## GdO(OH) in P2$_{1}$/m
DFT-r2SCAN results
H 1s electron count per atom (filled states): 0.3
mean energy of the filled hydrogen 1s states measured from the valence band edge: -5.80 eV

## L12-ordered CuAu$_{3}$ (110)/orthorhombic perovskite YScO$_{3}$ (001) junction
r2SCAN+rVV10 results
minimum distance across the interface d$_{min}$: 1.89 Å
interface dipole potential: 0.26 eV